Simulation summary

Crystal & Space group & System & Method & Result \\
\hline
HfTiCN & P4/mmm & - & DFT (r2SCAN) & minimum optical phonon frequency ω$_{min}$ at the Γ point (imaginary modes negative) 224.1 1/cm \\
antifluorite Na$_{2}$S & - & - & DFT (PBEsol) & minimum optical phonon frequency ω$_{min}$ at the Γ point (imaginary modes negative) 188.6 1/cm; lattice thermal conductivity (κ$_{xx}$ + κ$_{yy}$ + κ$_{zz}$)/3 at 300 K 5.725 W/m·K; isotropic average of the lattice thermal conductivity tensor at 300 K in the absence of isotopic disorder 5.741 W/m·K \\
cubic SrF$_{2}$ & - & - & DFT (PBE) & minimum optical phonon frequency ω$_{min}$ at the Γ point (imaginary modes negative) 223.8 1/cm \\
TaTiRu2 & P4/mmm & - & MACE-MPA-0 (machine-learned potential) & minimum optical phonon frequency ω$_{min}$ at the Γ point (imaginary modes negative) 99.41 1/cm \\
silver subfluoride (Ag$_{2}$F) & P$\bar{3}$m1 & ε_[1$\bar{1}$00] = +2%, uniaxial & MACE-MPA-0 (machine-learned potential) & minimum optical phonon frequency ω$_{min}$ at the Γ point (imaginary modes negative) 78.58 1/cm \\
hcp Hf & P6$_{3}$/mmc & - & DFT (PBE) & minimum optical phonon frequency ω$_{min}$ at the Γ point (imaginary modes negative) 81.68 1/cm \\
TiTaCu2 & P-6m2 & - & DFT (PBEsol) & minimum optical phonon frequency ω$_{min}$ at the Γ point (imaginary modes negative) 67.17 1/cm \\
TlYS$_{2}$ & R$\bar{3}$m & - & DFT (LDA) & minimum optical phonon frequency ω$_{min}$ at the Γ point (imaginary modes negative) 53.76 1/cm \\
Ta$_{3}$HfC$_{4}$ & Pm$\bar{3}$m & - & PET-MAD-S 1.6 (machine-learned potential) & minimum optical phonon frequency ω$_{min}$ at the Γ point (imaginary modes negative) 90.57 1/cm \\
TiSnC$_{2}$ & P$\bar{4}$m2 & - & DFT (PBEsol) & minimum optical phonon frequency ω$_{min}$ at the Γ point (imaginary modes negative) 162.6 1/cm; lattice thermal conductivity (κ$_{xx}$ + κ$_{yy}$ + κ$_{zz}$)/3 at 300 K 63.79 W/m·K; κ$_{L}$ perpendicular to c at 300 K 76.66 W/m·K; isotropic average of the lattice thermal conductivity tensor at 300 K in the absence of isotopic disorder 76.99 W/m·K \\
ScTiN$_{2}$ & P4/mmm & - & PET-OMat-S (machine-learned potential) & minimum optical phonon frequency ω$_{min}$ at the Γ point (imaginary modes negative) 271.1 1/cm \\
niccolite (NiAs) & - & ε_[0001] = -0.75%, uniaxial & DFT (PBEsol) & minimum optical phonon frequency ω$_{min}$ at the Γ point (imaginary modes negative) 113.1 1/cm \\
ScAlN$_{2}$ & P4/nmm & - & DFT (PBEsol) & minimum optical phonon frequency ω$_{min}$ at the Γ point (imaginary modes negative) 164.8 1/cm \\
PtRhCu2 & I-4m2 & - & DFT (PBEsol) & minimum optical phonon frequency ω$_{min}$ at the Γ point (imaginary modes negative) 140.3 1/cm \\
In$_{2}$SbCl & Pmn2$_{1}$ & ε_[010] = +1%, uniaxial & DFT (PBEsol) & minimum optical phonon frequency ω$_{min}$ at the Γ point (imaginary modes negative) 10.32 1/cm \\
C15 NaAu$_{2}$ & - & - & DFT (r2SCAN) & minimum optical phonon frequency ω$_{min}$ at the Γ point (imaginary modes negative) 57.09 1/cm; dimensionless electron–phonon coupling λ$_{el}$-ph 0.314; electron mean free path at 300 K 15.08 nm \\
TiAgGa$_{2}$ & P3m1 & - & MACE-MPA-0 (machine-learned potential) & minimum optical phonon frequency ω$_{min}$ at the Γ point (imaginary modes negative) 47.20 1/cm \\
InGaO$_{3}$ II & - & ε_[0001] = -0.8%, uniaxial & DFT (PBEsol) & minimum optical phonon frequency ω$_{min}$ at the Γ point (imaginary modes negative) 82.82 1/cm; lattice thermal conductivity (κ$_{xx}$ + κ$_{yy}$ + κ$_{zz}$)/3 at 300 K 21.73 W/m·K; κ$_{L}$ perpendicular to c at 300 K 22.09 W/m·K; lattice thermal conductivity in the c direction at 300 K 21.02 W/m·K; isotropic average of the lattice thermal conductivity tensor at 300 K in the absence of isotopic disorder 21.82 W/m·K \\
TiMo2Pt & P42/mmc & - & EAM (force field) & minimum optical phonon frequency ω$_{min}$ at the Γ point (imaginary modes negative) 85.20 1/cm \\
V$_{2}$O$_{2}$Se & I4/mmm & - & MACE-MPA-0 (machine-learned potential) & minimum optical phonon frequency ω$_{min}$ at the Γ point (imaginary modes negative) -66.32 1/cm \\
PtCuAl & P3m1 & - & DFT (r2SCAN) & minimum optical phonon frequency ω$_{min}$ at the Γ point (imaginary modes negative) 85.22 1/cm; phonon resistivity ρ$_{ph}$ perpendicular to c at T = 300 K 9.725 uOhm cm; phonon contribution to the c-axis resistivity at 300 K 7.859 uOhm cm; dimensionless electron–phonon coupling λ$_{el}$-ph 0.399; electron mean free path at 300 K 9.832 nm \\
MgHgS$_{2}$ & P$\bar{4}$m2 & +2% isotropic strain within the (001) plane & DFT (PBEsol) & minimum optical phonon frequency ω$_{min}$ at the Γ point (imaginary modes negative) 56.14 1/cm; lattice thermal conductivity (κ$_{xx}$ + κ$_{yy}$ + κ$_{zz}$)/3 at 300 K 2.942 W/m·K; κ$_{L}$ perpendicular to c at 300 K 3.500 W/m·K; lattice thermal conductivity in the c direction at 300 K 1.826 W/m·K; isotropic average of the lattice thermal conductivity tensor at 300 K in the absence of isotopic disorder 2.980 W/m·K \\
TiWRuC & P6$_{3}$mc & - & DFT (r2SCAN) & minimum optical phonon frequency ω$_{min}$ at the Γ point (imaginary modes negative) 39.27 1/cm \\
LiPbF$_{3}$ & Pm$\bar{3}$m & in the LiBaF$_{3}$ lattice & PET-MAD-S 1.6 (machine-learned potential) & minimum optical phonon frequency ω$_{min}$ at the Γ point (imaginary modes negative) -113.3 1/cm \\